Computed values

## Ag2WSe4 [I-42m]
rev-vdW-DF2 results
cell volume V: 378.7 Å³
number of atoms in the cell: 14

## Nb2MoSb2AsTe4 [I-42m]
r2SCAN+rVV10 results
volume of the conventional unit cell (40 atoms): 904.8 Å³

## CuAgPtNiAl4 [Pmmm]
HSE12s results
cell volume V: 109.9 Å³
number of formula units Z: 1
volume per atom: 13.73 Å³

## rock-salt TiC [Fm-3m]
vdW-DF-cx results
volume of the conventional unit cell (8 atoms): 79.76 Å³
volume per atom: 9.970 Å³

## GeTe3 [P1]
r2SCAN+rVV10 results
unit cell volume (12 atoms): 373.8 Å³

## AgAuAl2Se4 [I-4]
PET-OMat-S (machine-learned potential) results
conventional cell volume: 402.0 Å³
number of atoms in the cell: 16

## Ag2Cu5 [R-3m]
EAM (force field) results
cell volume V (hexagonal axes): 284.3 Å³
number of formula units Z: 3

## BaGa(BO3)F2 [P63/m]
r²SCAN results
unit cell volume (16 atoms): 198.7 Å³